Formula  Symmetry  Method  Remark  Result
orthorhombic Ta3SiC  Cmcm  DFT-r2SCAN  -  elastic modulus c11 384 GPa; elastic modulus c12 200 GPa; elastic modulus c13 181 GPa; elastic modulus c22 346 GPa; elastic modulus c23 167 GPa; elastic modulus c33 493 GPa
orthorhombic Sn5AsP4  Immm  DFT-r2SCAN  -  elastic modulus c44 38.1 GPa; elastic modulus c55 65.6 GPa; elastic modulus c66 38.5 GPa
Se2S  P1  r2SCAN+rVV10  -  elastic modulus c24 -0.8 GPa; elastic modulus c25 1.5 GPa; elastic modulus c26 2.0 GPa; elastic modulus c34 -0.3 GPa; elastic modulus c35 -0.9 GPa; elastic modulus c36 2.0 GPa
monoclinic Sr5Pd2Bi5  C2/m  r2SCAN+rVV10  -  elastic modulus c44 20.2 GPa; elastic modulus c55 22.1 GPa; elastic modulus c66 27.2 GPa; elastic modulus c15 10.9 GPa; elastic modulus c25 0.6 GPa; elastic modulus c35 6.5 GPa
tetragonal Sr2MnPt4Si3  P-4m2  DFT-r2SCAN  -  elastic modulus c11 173 GPa; elastic modulus c12 84.8 GPa; elastic modulus c13 103 GPa; elastic modulus c33 174 GPa; elastic modulus c44 57.3 GPa; elastic modulus c66 17.3 GPa
triclinic C18H20Cd2N10O12  P-1  r2SCAN+rVV10  -  elastic modulus c44 9.3 GPa; elastic modulus c55 19.1 GPa; elastic modulus c66 17.3 GPa; elastic modulus c14 -0.1 GPa; elastic modulus c15 -16.3 GPa; elastic modulus c16 12.4 GPa
orthorhombic Cs7Au5O2  Immm  DFT-r2SCAN  -  elastic modulus c11 30.2 GPa; elastic modulus c12 7.6 GPa; elastic modulus c13 8.2 GPa; elastic modulus c22 41.6 GPa; elastic modulus c23 12.4 GPa; elastic modulus c33 23.5 GPa
monoclinic barium indium oxide  C2/m  DFT-r2SCAN  -  elastic modulus c44 52.6 GPa; elastic modulus c55 30.5 GPa; elastic modulus c66 52.3 GPa; elastic modulus c15 -15.8 GPa; elastic modulus c25 -2.2 GPa; elastic modulus c35 -12.5 GPa
trigonal Fe(CO3)2  P-3  r2SCAN+U+rVV10  -  elastic modulus c15 3.6 GPa
orthorhombic indium orthotantalate  Pnc2  DFT-r2SCAN  -  elastic modulus c11 294 GPa; elastic modulus c12 156 GPa; elastic modulus c13 108 GPa; elastic modulus c22 275 GPa; elastic modulus c23 152 GPa; elastic modulus c33 252 GPa
La2Pd3AuSi4  P-4m2  DFT-r2SCAN  -  elastic modulus c11 212 GPa; elastic modulus c12 64.1 GPa; elastic modulus c13 100 GPa; elastic modulus c33 197 GPa; elastic modulus c44 71.9 GPa; elastic modulus c66 37.8 GPa
Ni3RhGa4  R3  DFT-r2SCAN  -  elastic modulus c15 -0.7 GPa
monoclinic K3Cu3Ta2S8  C2/c  r2SCAN+rVV10  -  elastic modulus c11 38.3 GPa; elastic modulus c12 11.4 GPa; elastic modulus c13 8.1 GPa; elastic modulus c22 88.6 GPa; elastic modulus c23 11.7 GPa; elastic modulus c33 30.8 GPa
monoclinic caesium tin chloride  P2_1/c  r2SCAN+rVV10  -  elastic modulus c46 0.0 GPa
tetragonal CaRuPdSi2  I-4m2  DFT-r2SCAN  -  elastic modulus c11 237 GPa; elastic modulus c12 101 GPa; elastic modulus c13 72.2 GPa; elastic modulus c33 194 GPa; elastic modulus c44 75.7 GPa; elastic modulus c66 116 GPa
monoclinic LaErS3  P2_1/m  DFT-r2SCAN  -  elastic modulus c11 125 GPa; elastic modulus c12 51.4 GPa; elastic modulus c13 53.8 GPa; elastic modulus c22 150 GPa; elastic modulus c23 55.0 GPa; elastic modulus c33 126 GPa
orthorhombic YbPdZn  Pnma  DFT-r2SCAN  -  elastic modulus c11 116 GPa; elastic modulus c12 60.5 GPa; elastic modulus c13 54.0 GPa; elastic modulus c22 106 GPa; elastic modulus c23 92.5 GPa; elastic modulus c33 122 GPa
monoclinic Ca2Pt2Au  C2/c  DFT-r2SCAN  -  elastic modulus c44 31.9 GPa; elastic modulus c55 37.6 GPa; elastic modulus c66 30.0 GPa; elastic modulus c15 -13.5 GPa; elastic modulus c25 5.1 GPa; elastic modulus c35 -3.7 GPa
monoclinic CrPSe2S2  C2/m  r2SCAN+rVV10  -  elastic modulus c11 109 GPa; elastic modulus c12 33.0 GPa; elastic modulus c13 8.8 GPa; elastic modulus c22 74.6 GPa; elastic modulus c23 12.3 GPa; elastic modulus c33 31.6 GPa
ε-copper(I) antimonide  -  DFT-r2SCAN  -  elastic modulus c44 20.5 GPa; elastic modulus c55 26.3 GPa; elastic modulus c66 55.2 GPa
tetragonal La3YCu2O8  P4mm  DFT-r2SCAN  -  elastic modulus c11 251 GPa; elastic modulus c12 149 GPa; elastic modulus c13 70.1 GPa; elastic modulus c33 234 GPa; elastic modulus c44 36.2 GPa; elastic modulus c66 122 GPa
tetragonal Ni4Si  I4/m  DFT-r2SCAN  -  elastic modulus c11 322 GPa; elastic modulus c12 195 GPa; elastic modulus c13 203 GPa; elastic modulus c33 296 GPa; elastic modulus c44 110 GPa; elastic modulus c66 94.9 GPa
orthorhombic AgInGa6  Pmm2  DFT-r2SCAN  -  elastic modulus c44 26.3 GPa; elastic modulus c55 21.9 GPa; elastic modulus c66 16.0 GPa
monoclinic Tl2PbHfSe4  C2/c  r2SCAN+rVV10  -  elastic modulus c44 35.0 GPa; elastic modulus c55 33.3 GPa; elastic modulus c66 21.4 GPa; elastic modulus c15 -9.2 GPa; elastic modulus c25 11.8 GPa; elastic modulus c35 -7.8 GPa
monoclinic Y6Si2BiTe3  C2/m  r2SCAN+rVV10  -  elastic modulus c11 140 GPa; elastic modulus c12 22.8 GPa; elastic modulus c13 28.4 GPa; elastic modulus c22 121 GPa; elastic modulus c23 55.2 GPa; elastic modulus c33 113 GPa
hexagonal Hg3AsS4Cl  P6_3mc  DFT-r2SCAN  -  elastic modulus c11 75.8 GPa; elastic modulus c12 32.0 GPa; elastic modulus c13 16.6 GPa; elastic modulus c33 22.9 GPa; elastic modulus c44 10.2 GPa
TaNbAl2  P4/mmm  DFT-r2SCAN  elastically unstable  elastic modulus c11 186 GPa; elastic modulus c12 200 GPa; elastic modulus c13 112 GPa; elastic modulus c33 232 GPa; elastic modulus c44 117 GPa; elastic modulus c66 155 GPa
triclinic C14H18N12NiO8  P-1  r2SCAN+rVV10  -  elastic modulus c24 -0.3 GPa; elastic modulus c25 -4.8 GPa; elastic modulus c26 -15.9 GPa; elastic modulus c34 -2.4 GPa; elastic modulus c35 1.5 GPa; elastic modulus c36 0.3 GPa
AuC3NH5Cl  P21/m  r2SCAN+rVV10  -  elastic modulus c44 3.6 GPa; elastic modulus c55 10.6 GPa; elastic modulus c66 3.2 GPa; elastic modulus c15 -1.5 GPa; elastic modulus c25 1.1 GPa; elastic modulus c35 -5.7 GPa
monoclinic yttrium oxide nitrate hydroxide  P2_1  DFT-r2SCAN  -  elastic modulus c44 33.9 GPa; elastic modulus c55 37.8 GPa; elastic modulus c66 37.2 GPa; elastic modulus c15 0.7 GPa; elastic modulus c25 2.0 GPa; elastic modulus c35 3.1 GPa
orthorhombic Au2In2Bi  Cmc2_1  DFT-r2SCAN  elastically unstable  elastic modulus c44 -1.9 GPa; elastic modulus c55 25.6 GPa; elastic modulus c66 30.4 GPa
Y3Pd2Ge4  C2/m  DFT-r2SCAN  -  elastic modulus c11 144 GPa; elastic modulus c12 98.7 GPa; elastic modulus c13 59.1 GPa; elastic modulus c22 171 GPa; elastic modulus c23 47.6 GPa; elastic modulus c33 204 GPa